Computed values

Within HSE06+D3, Hf2TiS4Se2 [Cm] is found to have a volume of the conventional unit cell (18 atoms) of 406.9 Å³.
Mn4Ga5Al4Si2 [P-1] was studied in r2SCAN, where its unit cell volume (Z = 1) equals 211.1 Å³.
Within r2SCAN, Pd5Cu2Sb [I4/mmm] is found to have a cell volume (16 atoms) of 234.7 Å³.
GaAlNSb [Cc] was studied in LDA, where its conventional cell volume (Z = 4) equals 278.4 Å³.
Within r2SCAN+U, Ba6Ni3Sc2IrO18 [R-3m] is found to have a volume of the unit cell (hexagonal axes) of 1185 Å³ and a number of formula units Z of 3.
Within r2SCAN+U, NiTaO(PO4)2 [Pnma] is found to have a conventional cell volume of 698.4 Å³ and a number of formula units Z of 4.
Within r2SCAN+U+rVV10, MgMnCl4 [R-3m] is found to have a cell volume (hexagonal axes, Z = 3) of 404.8 Å³ and a volume per atom of 22.49 Å³.
Within PBE, PtAg3 [Pm-3m] is found to have a unit cell volume of 68.32 Å³ and a number of formula units Z of 1.
Within PET-OMat-S (machine-learned potential), Pd4AgCuAl2 [R-3m] is found to have a volume of the unit cell (hexagonal axes) of 353.8 Å³ and a number of atoms in the cell of 24.
Within r2SCAN, Ir2MnSn [Fm-3m] is found to have a unit-cell volume of 248.8 Å³, a number of formula units Z of 4 and a volume per atom of 15.55 Å³.
TiNb [I4/mmm] was studied in r2SCAN+SOC, where its unit cell volume equals 280.8 Å³ and its number of atoms in the cell equals 16.
Within PBE+D3, Mg2AsCl [R3m] is found to have a unit cell volume (hexagonal axes) of 311.5 Å³ and a number of formula units Z of 3.
Within MACE-MPA-0+D3(BJ) (machine-learned potential), ordered Sn0.5Si0.5O2 [P63mc] is found to have a volume of the unit cell (12 atoms) of 273.1 Å³.
Within r2SCAN, WTcRh2 [P4/mmm] is found to have a unit cell volume (Z = 1) of 56.96 Å³.
Within Stillinger-Weber (force field), HgZnS2 [Pna21] is found to have a volume of the unit cell of 357.0 Å³ and a number of formula units Z of 4.
BaAl4 [I4/mmm] was studied in PBEsol, where its unit-cell volume equals 229.1 Å³ and its number of atoms in the cell equals 10.
Within PBE+U, CoFe2VO6 [P-1] is found to have a unit-cell volume of 203.8 Å³ and a number of atoms in the cell of 20.
Within r2SCAN, Pd7Au2 [P-31m] is found to have a volume of the conventional unit cell of 139.7 Å³, a number of atoms in the cell of 9 and a volume per atom of 15.52 Å³.
Hf6O [R-3] was studied in r2SCAN, where its conventional cell volume (hexagonal axes) equals 407.8 Å³ and its number of atoms in the cell equals 21.
Within PET-OMAD-S+D3(BJ) (machine-learned potential), Sr2TiSnO6 [P4/mmm] is found to have a cell volume V (10 atoms) of 123.4 Å³.
Cs3GaF6 [I4/m] was studied in r2SCAN, where its volume of the conventional unit cell equals 413.2 Å³ and its number of formula units Z equals 2.
Within PET-MAD-S 1.6 (machine-learned potential), VTaSiC3 [P3m1] is found to have a cell volume (6 atoms) of 71.75 Å³ and a volume per atom of 11.96 Å³.
TlCuBe2Te4 [I-42m] was studied in r2SCAN, where its unit cell volume (Z = 2) equals 429.3 Å³ and its volume per atom equals 26.83 Å³.
Within PET-OMat-S (machine-learned potential), CaNbNO2 [I4/mcm] is found to have a conventional cell volume of 252.8 Å³ and a number of formula units Z of 4.